We ran r2SCAN+rVV10 on AcK$_2$RbI$_6$ (R3) and found that its mean atomic volume is 50.6 Å³ per atom.